crystal & symmetry & lab value & theory & result \\
\hline
Nb$_4$Si & P4/nmm, #129 & Nb4Si (phase not stated): density 8.01 g/cm³ (pycnometric) & r²SCAN & D$_{calc}$ 7.78 g/cc; energy relative to competing phases 141 meV atom⁻¹; cohesive energy of the solid 6.33 eV per atom; density of states at the Fermi level 0.73 per eV per atom \\
Ni20Zn3B6 & Fm-3m & - & r²SCAN & D$_{calc}$ 8.50 g/cc; energy relative to competing phases -13 meV atom⁻¹; cohesive energy of the solid 4.89 eV per atom; density of states at the Fermi level 0.46 per eV per atom \\
B2O2S & P21 & - & r2SCAN+rVV10 & D$_{calc}$ 1.96 g/cc; energy relative to competing phases 26 meV atom⁻¹; cohesive energy of the solid 6.13 eV per atom \\
MgPo & Fm-3m & MgPo (NiAs type, P63/mmc): density 6.7 g/cm³ (calculated from lattice parameters) & r²SCAN & D$_{calc}$ 6.71 g/cc; energy relative to competing phases 72 meV atom⁻¹; cohesive energy of the solid 2.64 eV per atom \\
PdPtSe2O6 & P-1 & - & r2SCAN+rVV10 & D$_{calc}$ 6.203 g/cc; avg. NN distance r$_{NN}$ 1.787 Å; cell length a 3.963 Å; unit-cell edge length b 5.661 Å; c-axis lattice parameter 6.631 Å; average distance d$_{avg}$ from Pd to the 4 nearest atoms 2.020 Å \\
Sc$_3$Ti$_{13}$C$_8$ & R$\bar{3}$m, #166 & - & r²SCAN & D$_{calc}$ 4.20 g/cc; energy relative to competing phases 72 meV atom⁻¹; cohesive energy of the solid 6.26 eV per atom; density of states at the Fermi level 0.62 per eV per atom \\
GaTi$_4$N$_3$ & P6$_3$/mmc, #194 & - & r²SCAN & D$_{calc}$ 5.64 g/cc; energy relative to competing phases -19 meV atom⁻¹; cohesive energy of the solid 6.15 eV per atom; density of states at the Fermi level 0.17 per eV per atom \\
Y$_2$BiO$_2$ & I4/mmm, #139 & - & r²SCAN & D$_{calc}$ 6.89 g/cc; energy relative to competing phases -62 meV atom⁻¹; cohesive energy of the solid 6.18 eV per atom; density of states at the Fermi level 0.12 per eV per atom \\
amorphous GeSbTeS (atomic ratio Ge:Sb:Te:S = 9:13:22.6:55.4) & - & - & a learned potential & mass density ρ$_m$ 3.881 g/cc; atomic density (N) 33.875 atoms/nm³ \\
Sm2Pd3Si5 & Ibam & - & r²SCAN & D$_{calc}$ 7.33 g/cc; energy relative to competing phases -2 meV atom⁻¹; density of states at the Fermi level 0.23 per eV per atom \\
Ho$_4$Te$_3$S$_4$ & C2/m, #12 & - & r2SCAN+rVV10 & D$_{calc}$ 6.58 g/cc; energy relative to competing phases -4 meV atom⁻¹ \\
Hg$_2$TlBi$_2$ & I4/mmm, #139 & - & r2SCAN+rVV10 & D$_{calc}$ 11.97 g/cc; energy relative to competing phases 115 meV atom⁻¹; cohesive energy of the solid 1.70 eV per atom; density of states at the Fermi level 0.44 per eV per atom \\
BaSrMgWO$_6$ & F$\bar{4}$3m, #216 & - & r²SCAN & D$_{calc}$ 6.83 g/cc; energy relative to competing phases 10 meV atom⁻¹; cohesive energy of the solid 6.05 eV per atom \\
Hf$_3$N$_4$ & Pbam, #55 & Hf3N4 (cubic (c-Hf3N4), I-43d): density 13.06 g/cm³ & r²SCAN & D$_{calc}$ 11.81 g/cc; cohesive energy of the solid 7.30 eV per atom \\
La$_2$CoCu$_3$Ge$_4$ & P$\bar{4}$m2, #115 & - & r²SCAN & D$_{calc}$ 7.54 g/cc \\
NaCl-type GdN & - & density 9.1 g/cm³ (NaCl type) & r2SCAN+rVV10 & D$_{calc}$ 9.33 g/cc; energy relative to competing phases -509 meV atom⁻¹; cohesive energy of the solid 6.41 eV per atom; density of states at the Fermi level 0.03 per eV per atom \\
YNiSi$_2$ & Cmcm, #63 & - & r2SCAN+rVV10 & D$_{calc}$ 5.28 g/cc; energy relative to competing phases -30 meV atom⁻¹; cohesive energy of the solid 5.61 eV per atom; density of states at the Fermi level 0.34 per eV per atom \\
Na$_2$PtIn & P6$_3$/mmc, #194 & - & r²SCAN & D$_{calc}$ 6.60 g/cc; energy relative to competing phases 10 meV atom⁻¹; cohesive energy of the solid 2.93 eV per atom; density of states at the Fermi level 0.39 per eV per atom \\
NiAs-type VTe & - & - & r2SCAN+rVV10 & D$_{calc}$ 6.58 g/cc; energy relative to competing phases -61 meV atom⁻¹; cohesive energy of the solid 4.35 eV per atom \\
Y$_3$ZnN & Pm$\bar{3}$m, #221 & - & GGA-PBEsol & D$_{calc}$ 5.49 g/cc; energy relative to competing phases 53 meV atom⁻¹; density of states at the Fermi level 0.72 per eV per atom \\
Co$_{15}$Ni$_2$Sn & P4/nmm, #129 & - & r²SCAN & D$_{calc}$ 9.16 g/cc; cohesive energy of the solid 4.63 eV per atom; density of states at the Fermi level 0.63 per eV per atom \\
ordered UGa$_{1.5}$Al$_{0.5}$ & P6$_3$/mmc, #194 & - & r²SCAN & D$_{calc}$ 10.32 g/cc; energy relative to competing phases 19 meV atom⁻¹; cohesive energy of the solid 4.18 eV per atom; density of states at the Fermi level 0.42 per eV per atom \\
CdIn$_6$As$_4$Se$_4$ & F$\bar{4}$3m, #216 & - & r2SCAN+rVV10 & D$_{calc}$ 5.40 g/cc; energy relative to competing phases 39 meV atom⁻¹; cohesive energy of the solid 3.17 eV per atom \\
ordered TiS$_{0.2}$Se$_{1.8}$ & P3m1, #156 & - & r2SCAN+D3(BJ) & D$_{calc}$ 5.050 g/cc; avg. NN distance r$_{NN}$ 2.527 Å; cell length a 3.519 Å; c-axis lattice parameter 30.11 Å; ⟨d$_{NN}$⟩ (Ti site, 6-fold coordination) 2.532 Å \\